Calculated properties

Compound & Symmetry & Case & Functional & Theoretical minimum direct band gap [eV] \\
\hline
BiIn$_3$S$_6$ & P2$_1$/m & (010) slab, 3.9 Å thick film & HISS+SOC & 2.732 \\
C13H16Ru & P212121 & at 2 GPa & HISS & 4.549 \\